compound	symmetry	functional	result
monazite-type CrPbO₄	-	HSEsol	volume of the unit cell (Z = 4) 344.9 Å³
WZrSi₂	P-6m2, hexagonal	GGA-PBEsol	unit cell volume (4 atoms) 68.03 Å³